First-principles data

Crystal & Symmetry & Method & Spin magnetic moment of Yb [μB] & Spin magnetic moment of Fe [μB] & Spin magnetic moment of O [μB] \\
\hline
YbFe$_{2}$O$_{4}$ & R$\bar{3}$m & revPBE & 0.47 & 3.38 & 0.17 \\